| formula | symmetry | system | method | result |
|---|---|---|---|---|
| ordered Zn0.5Cd0.5Cl2 | P222_1, No. 17 | - | PET-MAD-S 1.6 (machine-learned potential) | GH 3.50 GPa; Hill Young's modulus EH 9.30 GPa; VRH Poisson's ratio 0.329; polycrystalline longitudinal sound velocity 2.078 km/s; transverse wave speed cT in a polycrystalline solid 1.049 km/s; elastic-constant Debye temperature TD 115.5 K |
| Zr2Pd4GaAl | P-3m1 | - | r2SCAN meta-GGA | Ga quadrupolar coupling constant CQ (absolute value) 45.4 MHz; frequency of the uppermost Ga NQR line 22.7 MHz; electric field gradient Vzz at Al 3.89 ×10²¹ V/m²; aluminum electric field gradient (EFG) asymmetry parameter 0.00; Al quadrupolar coupling constant CQ (absolute value) 13.8 MHz; frequency of the uppermost Al NQR line 4.14 MHz |
| Li3 Mo1 O8 P2 | C2/m, No. 12 | - | r2SCAN+U | energy above the convex hull 11 meV per atom; ρ_calc 3.61 g/cm3 |
| Au4 Rb1 Sb12 | Im-3, No. 204 | - | r2SCAN+rVV10 | ρ_calc 8.22 g/cm3; decomposition energy (negative if stable) 45 meV per atom; cohesive energy (E_coh) 2.99 eV/atom; Fermi-level density of states 0.22 per eV per atom |
| Fe1 Ir1 Rh1 | I4mm, No. 107 | - | r2SCAN meta-GGA | Fe 3d orbital occupancy per atom 6.5; band center ε_3d − EF of occupied Fe states -3.63 eV; Rh 4d orbital occupancy per atom 8.3; band center ε_4d − EF of occupied Rh states -3.05 eV; Ir 5d orbital occupancy per atom 7.9; band center ε_5d − EF of occupied Ir states -3.60 eV |
| AuScGeS3 | Cmcm | - | HSE06 hybrid DFT | calculated lowest direct bandgap 1.35 eV; calculated SOC-corrected band gap 1.11 eV; calculated lowest direct energy gap with spin–orbit effects 1.31 eV |
| BaLaRh4 | F-43m | - | r2SCAN meta-GGA | dip position in the reflection spectrum 450 nm; reflectivity at the dip wavelength 47 % |
| Bi1 Si1 Te3 | P-31m, No. 162 | v_Si^{×} center, Si-rich | r2SCAN+rVV10 | formation energy 1.9 eV |